## La₂CrN₃ (Immm, no. 71)
r2SCAN meta-GGA results
average La Bader charge: 1.82 e
average Cr Bader charge: 1.25 e
average N Bader charge: -1.63 e

## KYGeCl₆ (P3̄1c, no. 163)
r²SCAN+rVV10 results
average K Bader charge: 0.88 e
average Y Bader charge: 2.18 e
average Ge Bader charge: 1.20 e
average Cl Bader charge: -0.71 e

## Zr₃CoNi (C2/m, no. 12)
r2SCAN meta-GGA results
average Zr Bader charge: 1.10 e
average Co Bader charge: -1.73 e
average Ni Bader charge: -1.56 e

## BaSr₂Ga₂ (P4/mbm, no. 127)
r2SCAN meta-GGA results
average Ba Bader charge: 0.52 e
average Sr Bader charge: 1.26 e
average Ga Bader charge: -1.52 e

## C₁₁H₁₀F₃IN₂O₃S (P1̄, no. 2)
r²SCAN+rVV10 results
average C Bader charge: 0.34 e
average H Bader charge: 0.12 e
average O Bader charge: -1.40 e
average N Bader charge: -1.34 e
average S Bader charge: 3.52 e
average I Bader charge: 0.47 e

## Ca₄GeP₄ (P4₂/nmc, no. 137)
r2SCAN meta-GGA results
average Ca Bader charge: 1.45 e
average Ge Bader charge: 0.50 e
average P Bader charge: -1.58 e

## La₄RhAu₃ (Pmm2, no. 25)
r2SCAN meta-GGA results
average La Bader charge: 1.43 e
average Rh Bader charge: -1.42 e
average Au Bader charge: -1.44 e

## BaScCo₄P₄ (P4/mmm, no. 123)
r2SCAN meta-GGA results
average Ba Bader charge: 1.28 e
average Sc Bader charge: 1.62 e
average Co Bader charge: 0.05 e
average P Bader charge: -0.78 e

## LiCeEuSe₃ (Cmcm, no. 63)
r²SCAN+rVV10 results
average Li Bader charge: 0.86 e
average Ce Bader charge: 1.76 e
average Eu Bader charge: 1.50 e
average Se Bader charge: -1.38 e

## Sr₂La₃CuFe₄O₁₅ (R3̄m, no. 166)
r²SCAN+U results
average Sr Bader charge: 1.63 e
average La Bader charge: 2.19 e
average Cu Bader charge: 1.36 e
average Fe Bader charge: 1.95 e
average O Bader charge: -1.26 e

## Ti₃Ru₂Rh (P4/mmm, no. 123)
r2SCAN meta-GGA results
average Ti Bader charge: 1.45 e
average Ru Bader charge: -1.46 e
average Rh Bader charge: -1.43 e

## CsLiSnBr6 (P312)
r²SCAN+rVV10 results
average Cs Bader charge: 0.88 e
average Li Bader charge: 0.91 e
average Sn Bader charge: 1.82 e
average Br Bader charge: -0.60 e

## CaFeInO₄ (Cmcm, no. 63)
r²SCAN+U results
average Ca Bader charge: 1.61 e
average Fe Bader charge: 1.79 e
average In Bader charge: 1.84 e
average O Bader charge: -1.31 e

## BaZn₂F₆ (C2/m, no. 12)
r2SCAN meta-GGA results
average Ba Bader charge: 1.75 e
average Zn Bader charge: 1.51 e
average F Bader charge: -0.80 e

## Sc₃Fe₂Ge₃ (Cmcm, no. 63)
r2SCAN meta-GGA results
average Sc Bader charge: 1.52 e
average Fe Bader charge: -0.29 e
average Ge Bader charge: -1.32 e

## LuTiO₃ (Cc, no. 9)
r²SCAN+U results
average Lu Bader charge: 2.21 e
average Ti Bader charge: 1.94 e
average O Bader charge: -1.38 e

## ordered Y₂PSe₀.₅S₀.₅ (P2/m, no. 10)
r2SCAN meta-GGA results
average Y Bader charge: 1.80 e
average P Bader charge: -2.04 e
average Se Bader charge: -1.52 e
average S Bader charge: -1.58 e

## Y₄MgAg₂Au (R3̄m, no. 166)
r2SCAN meta-GGA results
average Y Bader charge: 1.51 e
average Mg Bader charge: 0.32 e
average Ag Bader charge: -2.07 e
average Au Bader charge: -2.20 e

## ZrTi₂Mn₉ (C2/m, no. 12)
r2SCAN meta-GGA results
average Zr Bader charge: 1.44 e
average Ti Bader charge: 1.20 e
average Mn Bader charge: -0.43 e

## CuAu₃In (Pmmn, no. 59)
r2SCAN meta-GGA results
average Cu Bader charge: 0.36 e
average Au Bader charge: -0.40 e
average In Bader charge: 0.83 e

## La₃Sn (Pm3̄m, no. 221)
r2SCAN meta-GGA results
average La Bader charge: 0.62 e
average Sn Bader charge: -1.86 e

## Sc₅Ge₃S (P6₃/mcm, no. 193)
r2SCAN meta-GGA results
average Sc Bader charge: 1.52 e
average Ge Bader charge: -2.04 e
average S Bader charge: -1.49 e

## Pd₂AuTe₃ (P3̄m1, no. 164)
r2SCAN meta-GGA results
average Pd Bader charge: -0.14 e
average Au Bader charge: -0.13 e
average Te Bader charge: 0.14 e

## La₂NiAu₃Ga₄ (P4̄m2, no. 115)
r2SCAN meta-GGA results
average La Bader charge: 1.64 e
average Ni Bader charge: -0.41 e
average Au Bader charge: -1.26 e
average Ga Bader charge: 0.23 e